DFT results

| Formula | Symmetry | Method | Result |
|---|---|---|---|
| Sc2MoO5 | C2/m | r2SCAN | cell volume V 721.9 Å³; number of atoms in the cell 64; volume per atom 11.28 Å³ |
| Ta3C2P | R32 | PBEsol | cell volume V (hexagonal axes) 231.1 Å³; number of formula units Z 3; volume per atom 12.84 Å³ |
| Eu2CoIn8 | P4/mmm | PBE+U | cell volume V 276.9 Å³; number of atoms in the cell 11 |
| CsMgNpTe3 | Cmcm | r²SCAN+rVV10 | cell volume V (Z = 4) 925.7 Å³ |
| NbZrTa2N4 | Pmm2 | optB88-vdW | cell volume V (Z = 1) 89.05 Å³; volume per atom 11.13 Å³ |
| Tl2AgRhF6 | Fm-3m | r2SCAN | cell volume V (Z = 4) 652.4 Å³ |
| Sn2Pb2CGe3 | Pmm2 | optB86b-vdW | cell volume V (Z = 1) 219.8 Å³ |
| EuSbO2I | Cmcm | r2SCAN | cell volume V (Z = 4) 437.8 Å³; volume per atom 21.89 Å³ |
| Hf3Zr2C5 | I4/mmm | SevenNet-0 (machine-learned potential) | cell volume V 256.3 Å³; number of atoms in the cell 20 |
| FeVF6 | R-3 | r²SCAN+U | cell volume V (hexagonal axes) 299.5 Å³; number of atoms in the cell 24; volume per atom 12.48 Å³ |
| Y6AlGaN2 | Fm-3m | r²SCAN+SOC | cell volume V (40 atoms) 858.8 Å³ |
| Sc3In5TaO14 | P321 | PBEsol | cell volume V 298.8 Å³; number of formula units Z 1 |